crystal; symmetry; method; result
W3Ge4; I4/mmm; DFT (PBEsol); cell volume V (14 atoms) 209.4 Å³
TiMoC; P3m1; PET-OMat-S (machine-learned potential); "cell volume V 38.04 Å³; number of atoms in the cell 3"
Be4Te3S; I-42m; r2SCAN+rVV10; "cell volume 322.2 Å³; number of atoms in the cell 16"
GaPbTlF6; P3; PET-MAD-S 1.6 (machine-learned potential); "cell volume 140.1 Å³; number of atoms in the cell 9"
Si3GeO8; P3m1; SevenNet-l3i5 (machine-learned potential); "unit cell volume 218.3 Å³; number of atoms in the cell 12"
In5P2Sb3; I-4m2; SevenNet-0 (machine-learned potential); "unit cell volume 646.0 Å³; number of formula units Z 2"
cubic cadmium sulfide; F-43m; r2SCAN+D4; "volume of the unit cell 200.8 Å³; number of formula units Z 4; volume per atom 25.10 Å³"
LaRu3Si2; P6/mmm; r2SCAN meta-GGA; "unit cell volume (Z = 1) 100.5 Å³; volume per atom 16.74 Å³"
BaRuAsF; P4/nmm; r2SCAN meta-GGA; "volume of the unit cell 164.5 Å³; number of atoms in the cell 8"
rock-salt zinc telluride; Fm-3m; DFT (PBE); cell volume (Z = 4) 191.0 Å³
MoTaHf2Si4; Pmm2; DFT (PBEsol); cell volume V (Z = 1) 128.9 Å³
Ni2TiSi2; P4/nmm; r2SCAN meta-GGA; "cell volume V 127.3 Å³; number of formula units Z 2"
MnRbSb; P4/nmm; r2SCAN meta-GGA; "unit cell volume 192.5 Å³; number of atoms in the cell 6; volume per atom 32.08 Å³"
AuKS3; C2/c; HSE06 hybrid DFT; "unit-cell volume 596.7 Å³; number of atoms in the cell 20"
NaBiS2 (sodium bismuth sulfide); Fddd; DFT (PBEsol); unit cell volume (32 atoms) 733.2 Å³
ZnCd2Mg; Fm-3m; DFT (PBEsol); "unit cell volume 305.0 Å³; number of formula units Z 4; volume per atom 19.06 Å³"
AlB5N6; P-6m2; PBE+D3(BJ); "volume of the conventional unit cell 122.3 Å³; number of formula units Z 1"
HfTaB2; P4/mmm; WC; "cell volume V 51.05 Å³; number of atoms in the cell 4"
GaInO2; R-3m; DFT (PBEsol); "conventional cell volume (hexagonal axes) 170.6 Å³; number of atoms in the cell 12"
Nb3TaP4; Cm; SevenNet-l3i5 (machine-learned potential); conventional cell volume (16 atoms) 257.5 Å³
Pd7Ge; Fm-3m; r2SCAN meta-GGA; "unit cell volume 475.5 Å³; number of atoms in the cell 32"
YGa2N3; I-4m2; DFT-LDA; cell volume V (12 atoms) 157.6 Å³
V3Ag; Cmmm; SCAN; "conventional cell volume (Z = 2) 112.6 Å³; volume per atom 14.08 Å³"
rhombohedral zinc germanate; -; r2SCANh; "unit cell volume (hexagonal axes) 1662 Å³; number of formula units Z 18"